First-principles data

When Al2 Cl2 S1 Se1 (P1̄) is calculated with HSE06+D3, the theoretical density is 2.462 g/cm³, the average nearest-neighbor distance is 2.178 Å, the cell parameter a is 7.337 Å, the b-axis length is 7.553 Å, the unit-cell parameter c is 7.430 Å and the average nearest-neighbor distance around S (CN = 3) is 2.297 Å.
We ran r2SCAN meta-GGA on AuCu3-type LaSn₃ (211) and found that its surface energy σ is 0.61 J/m².
When Ni5 Sn3 Sr1 (Cmcm) is calculated with r2SCAN meta-GGA, the real part of the dielectric function at 633 nm is -4.8 and the Im(ε) at 633 nm is 13.
When Ba2 Cu1 F1 O2 (R3̄m) is calculated with HSE06 hybrid DFT, the cell volume per atom is 21.8 Å3/atom.
We ran r2SCAN meta-GGA on Ba1 Ca1 Li2 P2 (P3̄m1) and found that its E_f is -1.15 eV per atom.
When Ba2 Cd1 H6 O16 P4 (001) (P2₁/c) (O-terminated, with O, Ba (out of BaO) and O beneath, from the bulk band edges) is calculated with HSE06 hybrid DFT, the E_vac − E_CBM is 0.92 eV.
When Nb1 O2 (C2/m) (temp. 600 K) is calculated with r2SCAN meta-GGA, the phonon thermal conductivity along the a axis is 4.8 W/m·K, the lattice thermal conductivity along the b axis is 6.4 W/m·K and the c-axis lattice thermal conductivity is 4.4 W/m·K.
When Al3 Pt4 Sc2 (Cmce) is calculated with r2SCAN meta-GGA, the unscreened Drude plasma energy is 3.13 eV, the smallest principal Drude plasma energy ħω_p is 2.71 eV, the first (lowest) plasmon energy is 17.30 eV, the negative of the ratio of the real to the imaginary part of the permittivity at 633 nm is 0.13, the opaque-surface solar absorptance α_sol is 43 % and the T_vis of a 10 nm film is 29 %.
We ran r2SCAN+D3(BJ) on β-TeO₂ (Pbca) (under uniaxial strain of +1.6% in the [001] direction, other dimensions fixed) and found that its effective mass of electrons is 0.53 m0.
When apatite-type NaSr₃Gd(PO₄)₃F is calculated with r2SCAN meta-GGA, the ⟨V_Bader⟩(Na) is 8.8 Å³, the ⟨V_Bader⟩(Sr) is 16.7 Å³, the ⟨V_Bader⟩(Gd) is 13.8 Å³, the ⟨V_Bader⟩(P) is 2.8 Å³, the ⟨V_Bader⟩(O) is 15.3 Å³ and the ⟨V_Bader⟩(F) is 17.2 Å³.
When tetragonal YNbO₄ (I4₁/a) (-2% (001) biaxial strain) is calculated with DFT (PBEsol) (remark: doubtful), the harmonic mean of the directional hole effective masses is 1.831 m0.
We ran r2SCAN meta-GGA on In1 Li1 O8 W2 (C2/c) and found that its bulk modulus under hydrostatic loading is 98.2 GPa.
When Sr6RhPd (Amm2) is calculated with r2SCAN+rVV10, the shear modulus is 11.4 GPa, the E-modulus is 29.0 GPa, the Poisson ratio is 0.27, the theoretical density is 4.06 g/cm³, the bulk modulus under hydrostatic loading is 19.7 GPa and the A^U is 0.39.
When Ir2 Si2 Sm1 (P4/nmm) is calculated with r2SCAN meta-GGA (remark: metallic, and in good metals electrons carry most of the heat), the Pugh's ductility index (B/G) is 2.62, the longitudinal wave velocity is 4.97 km s⁻¹, the shear-wave speed cs is 2.50 km s⁻¹, the mean sound speed is 2.80 km s⁻¹, the Debye temperature (ΘD) is 325 K and the minimum lattice thermal conductivity κ_min is 0.84 W/m·K.
We ran r2SCAN+DMFT at 600 K with a fixed double counting on Co3 Ga2 La1 (P6/mmm) (double counting: fixed, bands: r2scan, kelvin: 600) and found that its spectral weight on magnetic ions normalised to the total at the poorer edge of the DMFT energy gap, assigned 0 if there is no gap or a broad band sets it is 0.00 %.
When a neutral vacancy on the Ir sublattice (V_Ir) in B1 Ir1 (Cmcm) (iridium-rich environment) is calculated with r2SCAN meta-GGA, the formation energy before relaxation is 3.68 eV and the change in total magnetic moment is 0.0 μB.
When Ni2 Pd4 Zn1 (C2/m) is calculated with r2SCAN meta-GGA, the ⟨V_Bader⟩(Ni) is 11.2 Å³, the ⟨V_Bader⟩(Pd) is 15.4 Å³ and the ⟨V_Bader⟩(Zn) is 11.0 Å³.
We ran r2SCAN+rVV10 on Cl6 Li1 Na2 Tl1 (R3) and found that its EFG Vzz (Li) is 0.021 ×10²¹ V/m², its η of the EFG at Li is 0.00, its magnitude of the Li quadrupole coupling constant is 0.020 MHz, its highest Li NQR frequency is 0.010 MHz, its EFG Vzz (Tl) is 2.36 ×10²¹ V/m² and its η of the EFG at Tl is 0.00.
We ran r2SCAN+U on ErCu3Fe4O12 (Im-3) and found that its shear modulus is 102 GPa, its E-modulus is 263 GPa, its Poisson ratio is 0.29, its theoretical density is 6.46 g/cm³, its bulk modulus under hydrostatic loading is 213 GPa and its A^U is 0.00.
We ran r2SCAN meta-GGA on substitutional Au on the W site (Au_W) in hexagonal WSi₂ (substituted fraction x = 1/9) and found that its ΔE_sub is 4.44 eV.
When Ba1 Bi3 Pd5 (Cmcm) is calculated with r2SCAN meta-GGA, the incompressibility is 81 GPa.
When CaSc2O3 (Immm) is calculated with r2SCAN meta-GGA, the shear modulus is 107 GPa and the E-modulus is 263 GPa.
We ran r2SCAN + SOC on CB electrons in Ge1 Sc4 Te4 (C2/m) (remark: The undoped crystal's own electrons and holes change the coefficient by 10 μV/K or more up to 10²⁰ per cm³ at 300 K, up to 10²¹ at 600 K and up to 10²¹ at 900 K, and the second set's often at heavier doping and lower temperature too. Those values hang on the overlap, and on giving electrons and holes the same relaxation time. r2SCAN can close a real gap. HSE06 gives these bands no gap) and found that its (PF/τ)_max (300 K) is 2.8 ×10¹⁰ W/(m K² s), its (PF/τ)_max (600 K) is 9.7 ×10¹⁰ W/(m K² s) and its (PF/τ)_max (900 K) is 17 ×10¹⁰ W/(m K² s).
We ran r2SCAN+rVV10 on P2 Sr3 (I4̄2d) (temp. 300 K) and found that its κL along a in a single 100 nm grain is 1.0 W/m·K, its κL along b in a single 100 nm grain is 1.0 W/m·K and its intragranular κ_lat along the c axis (grain size 100 nm) is 0.99 W/m·K.
When Ba1 La2 O6 Zr1 (R3) is calculated with optB86b-vdW, the E_f is -3.51 eV per atom.
When holes in Ba1 Pd1 Si1 (P2₁3) is calculated with HSE06 + SOC, the thermopower S with 1e+18 carriers/cm³ at 300 K is 8 μV K⁻¹, the thermopower S with 1e+19 carriers/cm³ at 300 K is 8 μV K⁻¹, the thermopower S with 1e+20 carriers/cm³ at 300 K is 8 μV K⁻¹ and the thermopower S with 1e+21 carriers/cm³ at 300 K is 9 μV K⁻¹.
We ran HSE06 + SOC on ZnInGaTe4 (I-4) and found that its intrinsic thermopower at 900 K with a scattering rate proportional to the density of states is -244 μV K⁻¹.
When Ni4 Re1 Sc1 (F4̄3m) is calculated with r2SCAN meta-GGA, the softest optical mode frequency at q = 0 (negative if unstable) is 82.37 cm⁻¹.
When Ba1 Cu6 Sn2 (P4/mmm) is calculated with r2SCAN meta-GGA, the Sn 5p orbital occupancy per atom is 3.5 and the Sn 5p-band center vs. EF (occupied states) is -2.58 eV.
When the (111) surface of C9H7NaO7 (P-1) (ending in H over H (out of HO), NaC2, O (out of HO) and O) is calculated with r2SCAN+rVV10, the average surface stress (fxx + fyy)/2 (positive in tension) is 0.2 N/m.
We ran r2SCAN shifted to the HSE06 gap + SOC on Au1 La1 O2 (R3̄m) and found that its long-wavelength index of refraction is 2.16, its high-frequency dielectric constant is 4.68, its n(589 nm) is 2.25, its double refraction at long wavelengths is 0.066, its double refraction for 589 nm light is 0.102 and its Abbe number Vd is 16.
When V6O13 (C2/m) is calculated with r2SCAN meta-GGA, the Curie temperature (Tc) is 207 K, the TMF is 747 K and the Weiss temperature θW is 479 K.